Computed values

r²SCAN with hybrid band edges predicts that the interface between amorphous Y0.7Ti0.3O1.41N0.16 and GaN (remark: a learned potential made the glass; this method failed a lab check: barrier for electrons) has a ΔEc (insulator relative to the semiconductor) of 1.159 eV.